Calculated properties

Crystal; Symmetry; Functional; Reflectivity for light of wavelength 450 nm [%]; Reflectivity for light of wavelength 550 nm [%]; Reflectivity for light of wavelength 633 nm [%]; Reflectivity for light of wavelength 650 nm [%]
intermetallic Sc2Pd2Al3; C2/m, monoclinic; DFT-r2SCAN; 48; 51; 57; 58
As1 Sc5 Se5; C2/m, monoclinic; DFT-r2SCAN; 31; 24; 20; 19
Ag2BiGeTe4; I-42m; r2SCAN+rVV10; 37; 32; 34; 35
Y-124 (Ba2YCu4O8); -; DFT-r2SCAN; 22; 24; 30; 31
TiAgAl; Cmcm; DFT-r2SCAN; 53; 56; 56; 56
KYbSe2; R-3m; r2SCAN+rVV10; 19; 13; 10; 9
intermetallic Mg4Cu3; I4/mmm, tetragonal; DFT-r2SCAN; 76; 78; 77; 78
strontium lanthanum magnesium telluride (Sr3La3MgTe8); R-3m, rhombohedral; r2SCAN+rVV10; 28; 23; 20; 19
intermetallic LaIrZn2Al; Imm2, orthorhombic; DFT-r2SCAN; 51; 56; 63; 65
intermetallic NiIr2Zn; Cm, monoclinic; DFT-r2SCAN; 60; 65; 65; 65
nickel bismuth sulfide (Ni2BiS); Pmma, orthorhombic; r2SCAN+rVV10; 39; 46; 45; 46
lanthanum yttrium selenide (La2YSe3); P-3m1, trigonal; r2SCAN+rVV10; 16; 33; 51; 56
SrNiIr2Ga4; R-3m; DFT-r2SCAN; 47; 53; 62; 61
intermetallic Ba6Ag5Au; Cmmm, orthorhombic; DFT-r2SCAN; 50; 35; 24; 24
Ba2RhPt3Ga4; P-4m2; DFT-r2SCAN; 49; 56; 61; 62
intermetallic YMg2Au8; C2/m, monoclinic; DFT-r2SCAN; 59; 70; 71; 71